Computed values

A sheet of Ta2WMoO11 in R3m (1 layer) was studied in r²SCAN+rVV10, where its cleaving energy equals 0.55 J m⁻². A sheet of W<sub>2</sub>Se<sub>3</sub>Te in P2/m (thickness of 2 layers) was studied in PET-OMAD-S+D3(BJ) (machine-learned potential), where its cleaving energy equals 0.98 J m⁻². Within vdW-DF3-opt2, a sheet of TiP2O6F2 in P-3 (1 layer) is found to have a cleaving energy of 0.21 J m⁻². A sheet of HfZr2S6 in P-31m (3 layers) was studied in PET-MAD-S 1.6+D3(BJ) (machine-learned potential), where its cleaving energy equals 0.37 J m⁻². A sheet of MgTe (magnesium telluride) in R-3m (layer count 1) was studied in PET-MAD-S 1.6+D3(BJ) (machine-learned potential), where its cleaving energy equals 0.20 J m⁻². A sheet of WMoS3Se in Pmc21 (2 layers) was studied in r²SCAN+D3(BJ)-ATM, where its cleaving energy equals 0.34 J m⁻². Within rVV10, a sheet of MgBrAt in C2/m (layer count 1) is found to have a cleaving energy of 0.26 J m⁻². Within HSE06+D3, a sheet of VNICl<sub>3</sub> in P-1 (layer count 1) is found to have a cleaving energy of 0.13 J m⁻². A sheet of InGa3Se3S in Pm (2 layers) was studied in rVV10, where its cleaving energy equals 0.33 J m⁻². Within vdW-DF-C09, a sheet of TiS<sub>2</sub>I<sub>2</sub> in P-1 (thickness of 2 layers) is found to have a cleaving energy of 0.32 J m⁻². Within rVV10, a sheet of TaSn4S5Se5 in Cm (2 layers) is found to have a cleaving energy of 0.37 J m⁻². A sheet of ZrHfS<sub>2</sub>Se<sub>2</sub> in P2<sub>1</sub>/m (thickness of 2 layers) was studied in rVV10, where its cleaving energy equals 0.38 J m⁻². A sheet of TiTe (titanium monotelluride) in P4/nmm (layer count 1) was studied in r²SCAN+D3(BJ), where its cleaving energy equals 0.62 J m⁻². Within PET-OMat-S+D3(BJ) (machine-learned potential), a sheet of W3Mo2S6Se4 in Cm (1 layer) is found to have a cleaving energy of 0.52 J m⁻². Within r²SCAN+rVV10+SOC, a sheet of PtSnHfS<sub>6</sub> in P312 (thickness of 4 layers) is found to have a cleaving energy of 0.28 J m⁻². Within rVV10, a sheet of YHBrI in P6<sub>3</sub>mc (layer count 1) is found to have a cleaving energy of 0.30 J m⁻². A sheet of InTe (indium monotelluride) in R-3m (layer count 1) was studied in HSE06+D3, where its cleaving energy equals 0.17 J m⁻². Within r²SCAN+D3(BJ)-ATM, a sheet of Pd<sub>2</sub>GeO<sub>6</sub> in C2/m (thickness of 2 layers) is found to have a cleaving energy of 0.30 J m⁻². A sheet of GeP in P-3m1 (1 layer) was studied in LDA, where its cleaving energy equals 0.42 J m⁻². A sheet of Si<sub>2</sub>Se in Cmcm (layer count 1) was studied in r²SCAN+rVV10, where its cleaving energy equals 0.29 J m⁻². A sheet of ZrHfSSe<sub>3</sub> in Cm (layer count 1) was studied in r²SCAN+D3(BJ), where its cleaving energy equals 0.34 J m⁻². Within LDA, a sheet of SbSeCl in P6<sub>3</sub>mc (thickness of 2 layers) is found to have a cleaving energy of 0.21 J m⁻². Within PET-OMAD-S+D3(BJ) (machine-learned potential), a sheet of InSbSe in Pm (layer count 1) is found to have a cleaving energy of 0.50 J m⁻². A sheet of Zr<sub>2</sub>S<sub>3</sub>Se in Pmn2<sub>1</sub> (thickness of 2 layers) was studied in PET-MAD-S 1.6+D3(BJ) (machine-learned potential), where its cleaving energy equals 0.35 J m⁻². A sheet of V<sub>2</sub>NiSe<sub>6</sub> in C2/m (layer count 1) was studied in r²SCAN+D3(BJ), where its cleaving energy equals 0.48 J m⁻². Within PET-OMAD-S+D3(BJ) (machine-learned potential), a sheet of Sb6STe8 in Cm (1 layer) is found to have a cleaving energy of 0.76 J m⁻². Within r²SCAN+rVV10, a sheet of PdTiZr<sub>2</sub>Te<sub>8</sub> in Pm (thickness of 2 layers) is found to have a cleaving energy of 0.36 J m⁻². Within rVV10, a sheet of SrI<sub>2</sub> (strontium iodide) in R-3m (layer count 1) is found to have a cleaving energy of 0.21 J m⁻². A sheet of MnPd2O6 in P-31m (2 layers) was studied in r²SCAN+rVV10, where its cleaving energy equals 0.42 J m⁻². Within PET-OMAD-S+D3(BJ) (machine-learned potential), a sheet of CaSb<sub>2</sub>O<sub>4</sub> in C2/m (layer count 1) is found to have a cleaving energy of 0.57 J m⁻². A sheet of SnSSe in P6<sub>3</sub>mc (thickness of 3 layers) was studied in LDA, where its cleaving energy equals 0.22 J m⁻². Within rVV10, a sheet of Zr<sub>3</sub>Hf<sub>2</sub>Se<sub>10</sub> in C2/m (thickness of 2 layers) is found to have a cleaving energy of 0.44 J m⁻².